| formula | symmetry | functional | result |
|---|---|---|---|
| LiB3C | P4/mbm | r²SCAN | calculated density 1.95 g/cm^3; E_compound − E_competing phases 120 meV atom⁻¹; cohesive energy 5.77 eV per atom; DOS at the Fermi level 0.00 per eV per atom |
| In10Pb3Te3 | P4/mmm | r²SCAN+rVV10 | highest Drude plasma frequency along any direction 6.24 eV; difference between the maximum and minimum plasma frequencies 3.99 eV |